At the DFT-r2SCAN level, hexagonal Zn5Ag (No. 189) shows a modulus of rigidity (G) of 57.6 GPa, an elastic modulus (E) of 145 GPa, a Poisson ratio (ν) of 0.26, a crystal density of 8.30 g/cm3, an incompressibility K of 101 GPa and a universal elastic anisotropy (AU) of 0.02. At the DD-RSH-CAM level, an antimony-on-calcium antisite in weberite Ca2Sb2O7 (Wyckoff position 4a (0, 0, 0)) shows a (3+/+) thermodynamic transition level above the valence band edge of 2.73 eV and a (3+/+) thermodynamic transition level below the conduction band edge of 2.70 eV. According to r2SCAN+rVV10, monoclinic InCsCl2 (No. 12) has a mean net atomic charge of Cs from Bader analysis of 0.85 e, a mean net atomic charge of In from Bader analysis of 0.71 e and a mean net atomic charge of Cl from Bader analysis of -0.78 e. At the DFT-r2SCAN level, rhombohedral ZrHf4Sc3N8 (No. 166) (remark: metallic, and in good metals electrons carry most of the heat) shows a bulk modulus divided by modulus of rigidity of 1.36, a speed of longitudinal sound waves of 7.25 km s⁻¹, a speed of sound (transverse waves) of 4.42 km s⁻¹, an average sound velocity of 4.88 km s⁻¹, a ΘD of 643 K and a minimum lattice contribution to the thermal conductivity of 1.8 W/m-K. At the DFT-r2SCAN level, a random alloy of Hf5Ge0.75Sn2.25 (No. 193) shows a V/N of 21.1 A^3/atom. According to DFT-r2SCAN, the (111) surface of MnV4Se8 (F-43m) (ending in V over 3 Se and, on the other side, ending in Mn over Se) has an average surface energy of 0.61 J m⁻² and an isotropic part of the mean tensile surface stress of 0.7 N/m. At the HSE06 with spin–orbit coupling level, electrons in orthorhombic Bi2SeS2 (No. 71) shows a thermoelectric power (TEP) at 600 K with doping of 1e+18 per cubic centimetre of -326 μV/K, a thermoelectric power (TEP) at 600 K with doping of 1e+19 per cubic centimetre of -300 μV/K, a thermoelectric power (TEP) at 600 K with doping of 1e+20 per cubic centimetre of -145 μV/K and a thermoelectric power (TEP) at 600 K with doping of 1e+21 per cubic centimetre of -52 μV/K. At the DFT-r2SCAN level, RbTmO2 (R-3m) shows a bulk modulus of 95 GPa. At the DFT-r2SCAN level, orthorhombic ZnCaBaF6 (No. 74) shows a high-frequency dielectric constant of 2.32, an ionic dielectric constant ε_ion of 11.9, a refractive index n of 1.52, an optical anisotropy Δn of 0.032, a reflectivity below the band gap of 0.043 and an electronic polarizability of 9.60 Å³ per formula unit. At the DFT-r2SCAN level, orthorhombic GaZnZrMg (No. 47) shows a R(450 nm) of 48 %, a R(550 nm) of 50 %, a R(633 nm) of 49 % and a R(650 nm) of 50 %. According to DFT-HSE06, trigonal Ce2H2IBr3 (No. 156) has a calculated band gap of 4.06 eV. At the r2SCAN+rVV10 shifted to the HSE06 gap level, triclinic O2PbF5 (No. 2) shows a refractive index n at 44° from [100] (λ = 589 nm) of 1.51, an index of refraction at 21° to the b-axis for a wavelength of 589 nm of 1.78 and a RI at 589 nm (28° from the c axis) of 2.12. At the r2SCAN+rVV10 level, tetragonal Pb2CuO2H2Cl3 (No. 142) shows a me* in the ab plane of 0.93 m0 and an effective mass of electrons along the crystallographic c axis of 0.64 m0. According to r2SCAN+U, monoclinic AgCeP4O12 (No. 14) has an E_hull of 0.0 meV/atom and a crystal density of 3.87 g/cm3. At the HSE06 with spin–orbit coupling level, holes in orthorhombic TaLiO3 (No. 63) shows a thermoelectric power (TEP) at 900 K with doping of 1e+18 per cubic centimetre of 825 μV/K, a thermoelectric power (TEP) at 900 K with doping of 1e+19 per cubic centimetre of 626 μV/K, a thermoelectric power (TEP) at 900 K with doping of 1e+20 per cubic centimetre of 429 μV/K and a thermoelectric power (TEP) at 900 K with doping of 1e+21 per cubic centimetre of 239 μV/K. According to r2SCAN+rVV10 shifted to the HSE06 gap, triclinic C18H13N3O3 (No. 2) has a photon energy at which the direct absorption coefficient reaches 10 μm⁻¹ of 2.13 eV and a theoretical maximum power conversion efficiency of a 0.5 μm thick solar cell from direct absorption of 20.9 %. According to DFT-r2SCAN, tetragonal Au2CaBa2 (No. 127) has an EFG Vzz (Ba) of -5.30 ×10²¹ V/m², an asymmetry parameter of the electric field gradient at Ba of 0.36, an abs(CQ) for Ba of 30.2 MHz, a highest Ba NQR frequency of 15.5 MHz, an EFG Vzz (Ca) of 1.10 ×10²¹ V/m² and an asymmetry parameter of the electric field gradient at Ca of 0.00. At the DFT-HSE06 level, N on O's site in alpha-PbO (P4/nmm) (remark: further charges may be stable) shows an emission bandwidth at room temperature for electron capture by a center of charge 0 of 0.35 eV. At the r2SCAN+rVV10 level, Cs2KScAs2 (Ibam) shows a minimum scandium–arsenic bond distance d_min of 2.69 angstrom, a minimum potassium–arsenic bond distance d_min of 3.28 angstrom and a minimum cesium–arsenic bond distance d_min of 3.68 angstrom. According to r2SCAN with HSE06 band edges, rhombohedral MgBa2C6O6N6 (No. 148) has a p-type limit of EF − EV of 1.83 eV and a depth of the n-type pinning level below EC of 1.28 eV. According to DFT-PBEsol, orthorhombic Bi2NiSrBa4 (No. 55) has a V/N of 38.0 A^3/atom. According to r2SCAN+U, orthorhombic CrTb2SbO7 (No. 74) (remark: 4f moments left out; the magnetic order is undecided) has a magnetic moment per atom of 0.27 Bohr magnetons per atom. According to r2SCAN+rVV10, tetragonal SrKCsI4 (No. 107) has an E_hull of 100 meV/atom, an energy of cohesion of 3.10 eV atom⁻¹, a crystal density of 3.48 g/cm3 and a formation energy with SOC of -1.733 eV atom⁻¹. According to PBE0, Cd substituting for Ga in GaAl3N3P (Pm) (1 in 4) has a calculated energy separation between the highest filled and lowest empty states of 0.000 eV. At the DFT-r2SCAN level, trigonal ZnGeF6 (No. 163) shows a minimum germanium–fluorine bond distance d_min of 1.80 angstrom and a minimum zinc–fluorine bond distance d_min of 2.03 angstrom. According to DFT-HSE06, a random alloy of Ge0.933Mg0.067Te (R3m) has a bandgap calculated with spin–orbit coupling (SOC) of 0.86 eV, a calculated smallest valence-to-conduction band separation at the same k-point of 1.10 eV, a calculated bowing parameter b of the energy gap of 0.32 eV and a bowing parameter with spin-orbit coupling of 0.26 eV. At the DFT-r2SCAN level, bismuth incorporated on the hafnium sublattice in cubic Hf2Gd2O7 (No. 227) (1/8 substitution) shows a cell spin magnetic moment of 57 Bohr magnetons and a highest spin magnetic moment among all atomic sites of 6.929 Bohr magnetons. According to r2SCAN+DMFT at 600 K with a fixed double counting, triclinic Pd5CoSi2 (No. 2) has a relative DMFT spectral weight of the magnetic ions at the poorer gap edge (taken as 0 for no gap or a gap set by a wide band) of 0.00 %. At the DFT-r2SCAN level, SnN2 (Pa-3) shows a single-axis rms displacement u_rms (Sn, 298 K) of 0.050 angstrom and a single-axis rms displacement u_rms (N, 298 K) of 0.058 angstrom. At the PBEsol+SOC level, the monoclinic Ru3Sr2O8 (110) surface (No. 12) (d_slab = 5.4 Å) (remark: doubtful: it includes the strain energy of another functional's geometry) shows a γ_surf of 0.82 J m⁻². According to r2SCAN+rVV10 shifted to the HSE06 gap, Rb2NbI5Cl (I4mm) has a RI (long-wavelength limit) of 2.16, a high-frequency dielectric constant of 4.67, a n(589 nm) of 2.54, a birefringence in the long-wavelength limit of 0.123, a birefringence (λ = 589 nm) of 0.504 and a photon energy at which the direct absorption coefficient reaches 1 μm⁻¹ of 2.01 eV. According to DFT-r2SCAN, tetragonal Cu2Pt2Y (No. 139) has a volume-normalized absorption cross section of a small nanosphere in water (400–700 nm) of 15 μm²/μm³ and a volume-normalized absorption cross section of a small nanosphere in water (700–1350 nm) of 5.9 μm²/μm³.